compound, space group, method, result
ScCo2Sr2N3, #12, DFT (r2SCAN), conventional cell volume 497.3 Å³; number of atoms in the cell 32
NaSrBa2, #99, OFR2, unit cell volume (Z = 1) 218.1 Å³
α-molybdenum disilicide, #139, DFT (PBE), cell volume 81.70 Å³; number of formula units Z 2
RuBaTeO6, #149, DFT (r2SCAN), cell volume V 138.7 Å³; number of atoms in the cell 9
SnSi9, I-4m2, DFT-LDA, unit-cell volume 423.0 Å³; number of formula units Z 2
H2P2ZrO6, #164, PET-MAD-S 1.6+D3(BJ) (machine-learned potential), cell volume V (Z = 1) 140.7 Å³
ZnAgKAs4, #119, r2SCAN+rVV10, volume of the unit cell 354.8 Å³; number of atoms in the cell 14
KLi2Ba4Fe2H15, P-3m1, DFT (r2SCAN), volume of the conventional unit cell 296.9 Å³; number of formula units Z 1
MoSTe, #160, r2SCAN+rVV10, unit cell volume (hexagonal axes) 192.0 Å³; number of atoms in the cell 9; volume per atom 21.33 Å³
CdHgSeTe, R3m, hybrid DFT (HSE06), cell volume (hexagonal axes) 773.7 Å³; number of atoms in the cell 24; volume per atom 32.24 Å³
ZrVSiGe, Pmm2, PET-OMat-S (machine-learned potential), cell volume 131.9 Å³; number of formula units Z 2; volume per atom 16.48 Å³
ordered GaAs0.8Sb0.2, #8, PET-OMat-S (machine-learned potential), cell volume V (20 atoms) 499.8 Å³
Ga6Ba5, #187, hybrid DFT (HSE06), unit cell volume (11 atoms) 342.8 Å³
KLiSO4, P63, DFT (r2SCAN), unit cell volume 196.8 Å³; number of formula units Z 2; volume per atom 14.06 Å³
NiIrSc2, #65, TM, unit-cell volume 128.0 Å³; number of atoms in the cell 8
ZrTiGe4O12, C2, DFT (PBE), conventional cell volume (36 atoms) 508.7 Å³